Calculated properties

Crystal & Functional & Result \\
\hline
HfPdSn(110)/Si(110) & r2SCAN+rVV10 & work of separation 2.66 J/m^2; shortest film–substrate distance 2.43 angstrom; interface dipole Δ -0.66 eV \\
BiOCl(001)/NaCl(100), lattice match 2 & r2SCAN+rVV10 & work of separation 0.179 J/m^2; shortest film–substrate distance 3.33 angstrom; interface dipole Δ -0.140 eV \\
Sb2Se3(100)/InGaP2(100) [zincblende (110)] & r2SCAN+rVV10 & work of separation 0.395 J/m^2; shortest film–substrate distance 2.81 angstrom; interface dipole Δ -0.313 eV \\
Li(100)/Cr5B3(101), lattice match 3 & r2SCAN+rVV10 & work of separation 2.65 J/m^2; shortest film–substrate distance 2.09 angstrom; contact potential difference -1.83 eV \\
NbIr(110)/La2BiO2(103) & r2SCAN+rVV10 & work of separation 2.34 J/m^2; shortest film–substrate distance 2.00 angstrom; contact potential difference 0.85 eV \\
CdZnTe2(100) [zincblende (110)]/cubic La2O3(110) & r2SCAN+rVV10 & work of separation 0.49 J/m^2; shortest film–substrate distance 2.19 angstrom; interface dipole Δ 1.77 eV \\
Cmcm YSi(111) on Fm-3m LaSb(100) & r2SCAN+rVV10 & work of separation 1.33 J/m^2; shortest film–substrate distance 2.98 angstrom; contact potential difference -0.223 eV \\
NaF(100)/cubic CdSe(110), lattice match 3 & r2SCAN+rVV10 & work of separation 0.212 J/m^2; shortest film–substrate distance 2.38 angstrom; interface dipole Δ -1.67 eV \\